DFT results

| compound | space group | method | result |
|---|---|---|---|
| β-PbO2 | P42/mnm | PET-OMat-S (machine-learned potential) | conventional cell volume 89.08 Å³; number of atoms in the cell 6 |
| K2NaTiOF5 | I4mm | AM05 | unit-cell volume 299.6 Å³; number of atoms in the cell 20 |
| TiTa | Pm3̄m | EAM (force field) | unit cell volume 35.69 Å³; number of atoms in the cell 2; volume per atom 17.85 Å³ |
| OsBr3Cl2 | P-1 | r2SCAN+rVV10 | volume of the conventional unit cell (Z = 2) 325.1 Å³; volume per atom 27.09 Å³ |
| Ga₅PN₃Sb | R3m | r²SCAN | volume of the conventional unit cell (hexagonal axes, 30 atoms) 491.9 Å³; volume per atom 16.40 Å³ |
| HfZr5In3N3 | Cm | HSEsol | cell volume V 404.5 Å³; number of formula units Z 2 |
| Mg2CaCl6 | C2/m | PBE+D3(BJ) | conventional cell volume (Z = 2) 429.0 Å³ |
| α-PbO2-type tin(IV) oxide | - | PBEsol | unit-cell volume 143.2 Å³; number of atoms in the cell 12; volume per atom 11.93 Å³ |